| formula | symmetry | method | E_f [eV per atom] |
|---|---|---|---|
| AsO2S4Sb3 | Cm | MACE-MPA-0+D3(BJ) (machine-learned potential) | -0.66 |